vdW-DF-C09 predicts that C15 CaPd2 (Fd-3m, cubic) has a unit-cell volume of 437.1 Å³ and a number of atoms in the cell of 24.

PET-OMAD-S (machine-learned potential) predicts that ZrTaSi (P-62m, hexagonal) has a unit-cell volume of 158.3 Å³, a number of atoms in the cell of 9 and a volume per atom of 17.59 Å³.

DFT-PBEsol predicts that SrSiS3 (Pm-3m, cubic) has a unit-cell volume (5 atoms) of 98.57 Å³.

r2SCAN+U gives Cs2KNiF6 (I4/mmm, tetragonal) a unit-cell volume (20 atoms) of 355.0 Å³.

DFT-r2SCAN gives Ba2AgP (R-3m, rhombohedral) a unit-cell volume (hexagonal axes, 12 atoms) of 463.7 Å³.

rSCAN predicts that NiHgPb4 (I422, tetragonal) has a unit-cell volume of 304.2 Å³ and a number of formula units Z of 2.

optB88-vdW predicts that HfTi4Se10 (P-3m1, trigonal) has a unit-cell volume (15 atoms) of 345.6 Å³ and a volume per atom of 23.04 Å³.

MACE-MPA-0 (machine-learned potential) predicts that Ti2Ta2Ru2Co3Ni3 (R3m, rhombohedral) has a unit-cell volume (hexagonal axes) of 482.8 Å³ and a number of atoms in the cell of 36.

PET-OMat-S (machine-learned potential) predicts that AlB3SbAs3 (Cm, monoclinic) has a unit-cell volume (Z = 2) of 280.3 Å³ and a volume per atom of 17.52 Å³.

DFT-r2SCAN predicts that LaPd4Te2 (P4_2/mnm, tetragonal) has a unit-cell volume of 283.9 Å³ and a number of atoms in the cell of 14.

DFT-r2SCAN predicts that Na2Ni3MnO8 (C2/m, monoclinic) has a unit-cell volume of 311.9 Å³ and a number of atoms in the cell of 28.

r2SCAN+U predicts that NiCoMnF6 (P42nm) has a unit-cell volume of 215.5 Å³ and a number of atoms in the cell of 18.

r2SCAN+rVV10 predicts that AgRhS2 (P3m1, trigonal) has a unit-cell volume of 71.44 Å³ and a number of formula units Z of 1.

DFT-r2SCAN gives Mg3Cu2Zn2P4 (P-3m1, trigonal) a unit-cell volume (11 atoms) of 178.4 Å³.

DFT-PBE gives CsBi (I41/a) a unit-cell volume of 1680 Å³, a number of formula units Z of 16 and a volume per atom of 52.50 Å³.

DFT-r2SCAN gives Ca6ZrS8 (Fm-3m, cubic) a unit-cell volume of 1447 Å³ and a number of atoms in the cell of 60.

rev-vdW-DF2 gives HfGeO4 (I4_1/a, tetragonal) a unit-cell volume (Z = 4) of 250.6 Å³ and a volume per atom of 10.44 Å³.

DFT-PBEsol gives PbFCl-type ZrOS a unit-cell volume of 80.63 Å³ and a number of formula units Z of 2.

r2SCAN+U gives PbCo15(CO3)16 (R-3, rhombohedral) a unit-cell volume (hexagonal axes) of 2321 Å³ and a number of formula units Z of 3.

DFT-r2SCAN gives Li2CaN2 (I4/mmm) a unit-cell volume (10 atoms) of 95.60 Å³.

DFT-PBE gives K2B2ZrO6 (R-3m, rhombohedral) a unit-cell volume (hexagonal axes) of 443.0 Å³ and a number of formula units Z of 3.

DFT-r2SCAN predicts that Al5P4As (I-4, tetragonal) has a unit-cell volume (20 atoms) of 419.8 Å³.

PET-OMat-S (machine-learned potential) gives SnC (R-3m, rhombohedral) a unit-cell volume (hexagonal axes, 12 atoms) of 204.0 Å³ and a volume per atom of 17.00 Å³.

SevenNet-0 (machine-learned potential) predicts that NaAgTe (P4/nmm, tetragonal) has a unit-cell volume of 158.8 Å³ and a number of formula units Z of 2.